First-principles data

We ran r2SCAN+rVV10 with HSE06 band edges on a Li-on-Hg substitution (LiHg) in wurtzite-stannite Ag2HgSnSe4 (at the defect's most favorable μ limit) (remark: further charges may be stable) and found that its formation energy with Fermi level at valence band top (charge +1) is 1.03 eV and its formation energy with Fermi level at valence band top (charge -1) is 0.52 eV. When a Br-on-S substitution (BrS) in BaS2 (space group C2/c, monoclinic) (at the defect's most favorable μ limit) is calculated with r2SCAN+rVV10 with HSE06 band edges, the formation energy with Fermi level at valence band top (charge +1) is 0.07 eV, the formation energy with Fermi level at valence band top (charge 0) is 1.60 eV and the formation energy with Fermi level at valence band top (charge -1) is 3.31 eV. We ran r2SCAN with HSE06 band edges on Mg on Al's site in Li5AlO4 (space group Pbca) (in the growth that favours it most) (remark: further charges may be stable) and found that its formation energy with Fermi level at valence band top (charge +1) is 1.73 eV, its formation energy with Fermi level at valence band top (charge 0) is 1.41 eV and its formation energy with Fermi level at valence band top (charge -1) is 3.58 eV. When a C-on-N substitution (CN) in ordered In0.125Ga0.875N (space group Cm, monoclinic) (Wyckoff position 2a at (0.69, 0, 0.0), chemical potentials set by the host's decomposition phases) is calculated with r2SCAN with HSE06 band edges (remark: further charges may be stable), the formation energy with Fermi level at valence band top (charge 0) is 3.56 eV and the formation energy with Fermi level at valence band top (charge -1) is 4.31 eV. We ran r2SCAN with HSE06 band edges on a Zn vacancy (VZn) in BeZnSn2As4 (space group I-4, tetragonal) (at the defect's most favorable μ limit) (remark: further charges may be stable) and found that its formation energy with Fermi level at valence band top (charge +2) is 1.63 eV, its formation energy with Fermi level at valence band top (charge +1) is 1.66 eV, its formation energy with Fermi level at valence band top (charge 0) is 1.93 eV, its formation energy with Fermi level at valence band top (charge -1) is 2.29 eV and its formation energy with Fermi level at valence band top (charge -2) is 2.51 eV. We ran r2SCAN with HSE06 band edges on an O-on-F substitution (OF) in K2LiGaF6 (space group Fm-3m, cubic) (at the defect's most favorable μ limit) and found that its formation energy with Fermi level at valence band top (charge +1) is 0.09 eV, its formation energy with Fermi level at valence band top (charge 0) is 1.79 eV and its formation energy with Fermi level at valence band top (charge -1) is 6.39 eV. We ran r2SCAN with HSE06 band edges on Br on Se's site in CoPSe (space group Pbca) (in the growth that favours it most) (remark: further charges may be stable) and found that its formation energy with Fermi level at valence band top (charge +1) is 1.02 eV and its formation energy with Fermi level at valence band top (charge 0) is 2.45 eV. When a Sb-on-Ge substitution (SbGe) in chalcopyrite ZnGeAs2 (at the defect's most favorable μ limit) is calculated with r2SCAN with HSE06 band edges (remark: further charges may be stable), the formation energy with Fermi level at valence band top (charge +1) is 0.23 eV, the formation energy with Fermi level at valence band top (charge 0) is 1.26 eV and the formation energy with Fermi level at valence band top (charge -1) is 2.56 eV. When a Sn-on-In substitution (SnIn) in SrLaInO4 (space group Pca21, orthorhombic) (at the defect's most favorable μ limit) is calculated with r2SCAN with HSE06 band edges (remark: further charges may be stable), the formation energy with Fermi level at valence band top (charge +1) is -2.55 eV and the formation energy with Fermi level at valence band top (charge -1) is 5.04 eV. We ran r2SCAN with HSE06 band edges on interstitial H in 6H-SiC (space group P63mc) (in the growth that favours it most) and found that its formation energy with Fermi level at valence band top (charge +1) is 1.31 eV, its formation energy with Fermi level at valence band top (charge 0) is 3.68 eV and its formation energy with Fermi level at valence band top (charge -1) is 4.91 eV. When an As-on-Si substitution (AsSi) in SiSe2 (space group I-42d, tetragonal) (at the defect's most favorable μ limit) is calculated with r2SCAN+rVV10 with HSE06 band edges (remark: further charges may be stable), the formation energy with Fermi level at valence band top (charge +1) is -0.29 eV, the formation energy with Fermi level at valence band top (charge 0) is 0.94 eV, the formation energy with Fermi level at valence band top (charge -1) is 2.51 eV, the formation energy with Fermi level at valence band top (charge -2) is 5.81 eV and the formation energy with Fermi level at valence band top (charge -3) is 9.00 eV. We ran r2SCAN with HSE06 band edges on an O vacancy (VO) in AgBi3O2(PO4)2 (space group P1, triclinic) (Wyckoff position 1a at (0.82, 0.35, 0.01), chemical potentials set by the host's decomposition phases) (remark: further charges may be stable) and found that its formation energy with Fermi level at valence band top (charge +2) is -0.91 eV, its formation energy with Fermi level at valence band top (charge +1) is 1.18 eV and its formation energy with Fermi level at valence band top (charge 0) is 2.83 eV. We ran r2SCAN with HSE06 band edges on an O vacancy (VO) in geikielite (MgTiO3) (at the defect's most favorable μ limit) (remark: further charges may be stable) and found that its formation energy with Fermi level at valence band top (charge +2) is -5.99 eV, its formation energy with Fermi level at valence band top (charge +1) is -2.38 eV and its formation energy with Fermi level at valence band top (charge 0) is 1.72 eV. When a Mg-on-Cu substitution (MgCu) in Cu2CdSnTe2S2 (space group Fmm2, orthorhombic) (at the defect's most favorable μ limit) is calculated with r2SCAN+rVV10 with HSE06 band edges, the formation energy with Fermi level at valence band top (charge +1) is 0.60 eV, the formation energy with Fermi level at valence band top (charge 0) is 1.15 eV and the formation energy with Fermi level at valence band top (charge -1) is 2.36 eV. When a Bi vacancy (Vac_Bi) in tetragonal scheelite BiVO4 (at the defect's most favorable μ limit) is calculated with r2SCAN with HSE06 band edges, the formation energy with Fermi level at valence band top (charge +3) is 2.78 eV, the formation energy with Fermi level at valence band top (charge +2) is 3.12 eV, the formation energy with Fermi level at valence band top (charge -1) is 5.69 eV and the formation energy with Fermi level at valence band top (charge -3) is 6.72 eV. When S vacancy in Ag2Ga2SeS3 (space group C2) (site 4c at 0.25 0.23 0.29, in the growth that favours it most) is calculated with r2SCAN with HSE06 band edges, the formation energy with Fermi level at valence band top (charge +2) is 0.25 eV, the formation energy with Fermi level at valence band top (charge 0) is 1.49 eV, the formation energy with Fermi level at valence band top (charge -1) is 3.12 eV and the formation energy with Fermi level at valence band top (charge -2) is 5.18 eV. When a Te-on-As substitution (TeAs) in InAs (at the defect's most favorable μ limit) is calculated with r2SCAN+rVV10 with HSE06 band edges, the formation energy with Fermi level at valence band top (charge +1) is -0.43 eV and the formation energy with Fermi level at valence band top (charge 0) is -0.01 eV. When a Mg-on-Al substitution (MgAl) in Ca2Al2Hf2O9 (space group Pbcn, orthorhombic) (at the defect's most favorable μ limit) is calculated with r2SCAN with HSE06 band edges, the formation energy with Fermi level at valence band top (charge 0) is 2.30 eV and the formation energy with Fermi level at valence band top (charge -1) is 3.84 eV. We ran r2SCAN+rVV10 with HSE06 band edges on interstitial H in GaTeF (space group Pm) (in the growth that favours it most) and found that its formation energy with Fermi level at valence band top (charge -1) is 3.80 eV. When Sc on Li's site in Cs2LiScCl6 (space group R-3m) (in the growth that favours it most) is calculated with r2SCAN+rVV10 with HSE06 band edges (remark: further charges may be stable), the formation energy with Fermi level at valence band top (charge +2) is -7.82 eV, the formation energy with Fermi level at valence band top (charge +1) is -4.50 eV and the formation energy with Fermi level at valence band top (charge 0) is 0.09 eV. We ran r2SCAN with HSE06 band edges on a Cl-on-O substitution (ClO) in Ba2Zr7O16 (space group R-3, rhombohedral) (18f position, fractional coordinates 0.01, 0.27, 0.96, synthesis conditions most favouring the defect) (remark: further charges may be stable) and found that its formation energy with Fermi level at valence band top (charge +1) is -1.56 eV and its formation energy with Fermi level at valence band top (charge 0) is 3.10 eV. When a Fe-on-Sn substitution (FeSn) in MgSnSb2 (space group I-42d, tetragonal) (at the defect's most favorable μ limit) is calculated with r2SCAN+rVV10 with HSE06 band edges, the formation energy with Fermi level at valence band top (charge 0) is 1.87 eV, the formation energy with Fermi level at valence band top (charge -1) is 2.01 eV, the formation energy with Fermi level at valence band top (charge -2) is 2.94 eV and the formation energy with Fermi level at valence band top (charge -3) is 4.54 eV. When a Mg-on-Cu substitution (MgCu) in monoclinic Cu2SnS3 (Wyck. 4a, frac. coords. 0.01 0.25 0.5, most defect-favoring growth limit) is calculated with r2SCAN with HSE06 band edges (remark: further charges may be stable), the formation energy with Fermi level at valence band top (charge +1) is 0.17 eV. We ran r2SCAN with HSE06 band edges on a F vacancy (VF) in SbO2F (space group Cc, monoclinic) (chemical potentials set by the host's decomposition products) (remark: further charges may be stable) and found that its formation energy with Fermi level at valence band top (charge +1) is -0.53 eV and its formation energy with Fermi level at valence band top (charge -1) is 5.64 eV. We ran r2SCAN with HSE06 band edges on antisite Se on the Zn sublattice (SeZn) in ZnBeSe2 (space group I-42d, tetragonal) (at the defect's most favorable μ limit) and found that its formation energy with Fermi level at valence band top (charge +2) is 0.95 eV, its formation energy with Fermi level at valence band top (charge +1) is 1.16 eV, its formation energy with Fermi level at valence band top (charge 0) is 1.93 eV, its formation energy with Fermi level at valence band top (charge -1) is 4.01 eV and its formation energy with Fermi level at valence band top (charge -2) is 6.46 eV. We ran r2SCAN with HSE06 band edges on a Ho-on-Ca substitution (HoCa) in Ca2GeO4 (space group Pnma, orthorhombic) (4c site (0.22, 0.25, 0.49), most favorable growth conditions for this defect) (remark: further charges may be stable) and found that its formation energy with Fermi level at valence band top (charge +1) is -3.42 eV and its formation energy with Fermi level at valence band top (charge -1) is 6.91 eV. When antisite Lu on the Ta sublattice (LuTa) in M-type LuTaO4 (at the defect's most favorable μ limit) is calculated with r2SCAN with HSE06 band edges (remark: further charges may be stable), the formation energy with Fermi level at valence band top (charge 0) is 4.12 eV, the formation energy with Fermi level at valence band top (charge -1) is 4.39 eV and the formation energy with Fermi level at valence band top (charge -2) is 5.97 eV. When a S vacancy (VS) in Mg2HgS3 (space group Fdd2, orthorhombic) (16b lattice site, (x, y, z) = (0.01, 0.08, 0.88), growth limit where this defect forms most easily) is calculated with r2SCAN with HSE06 band edges (remark: further charges may be stable), the formation energy with Fermi level at valence band top (charge +2) is -0.85 eV, the formation energy with Fermi level at valence band top (charge +1) is 1.04 eV, the formation energy with Fermi level at valence band top (charge 0) is 1.84 eV, the formation energy with Fermi level at valence band top (charge -1) is 4.50 eV and the formation energy with Fermi level at valence band top (charge -2) is 7.00 eV. When a Cl-on-O substitution (ClO) in monoclinic AlNbO4 (space group C2/m, monoclinic) (Wyckoff position 4i (0.37, 0, 0.81), at the chemical potential limit that most favours the defect) is calculated with r2SCAN with HSE06 band edges (remark: further charges may be stable), the formation energy with Fermi level at valence band top (charge +1) is -1.98 eV and the formation energy with Fermi level at valence band top (charge 0) is 1.61 eV. We ran r2SCAN with HSE06 band edges on interstitial Ag in C (space group Fd-3m) (in the growth that favours it most) and found that its formation energy with Fermi level at valence band top (charge +1) is 23.44 eV and its formation energy with Fermi level at valence band top (charge 0) is 26.06 eV. When a Te-on-As substitution (TeAs) in GeSi2As3 (space group C2/m, monoclinic) (Wyckoff position 4i (0.04, 0, 0.33), at the chemical potential limit that most favours the defect) is calculated with r2SCAN+rVV10 with HSE06 band edges (remark: further charges may be stable), the formation energy with Fermi level at valence band top (charge +1) is 0.01 eV and the formation energy with Fermi level at valence band top (charge -1) is 2.37 eV. We ran r2SCAN+rVV10 with HSE06 band edges on a F-on-S substitution (FS) in Ag2HgSnTe2S2 (space group C2, monoclinic) (at the defect's most favorable μ limit) (remark: further charges may be stable) and found that its formation energy with Fermi level at valence band top (charge +1) is 0.63 eV and its formation energy with Fermi level at valence band top (charge -1) is 2.03 eV.